- scandium oxide (Sc₂O₃), interstitial copper diffusion, bixbyite, 1+ charge state: DFT-HSE06 (remark: this method missed its lab check) activation energy for 3D migration 0.19 eV